DFT results

InAl5N6 (P3m1)
functional: r2SCAN meta-GGA
unit cell volume (Z = 1): 134.4 Å³

α-TiAu
functional: HSE06+D3
unit cell volume (Z = 2): 63.40 Å³